When TmScRh₂Te₂ (P4̄m2, No. 115) (elements: Sc and Tm) is calculated with r2SCAN+rVV10, the energy cost of the most favourable interchange of one scandium atom and one thulium atom is -0.02 eV.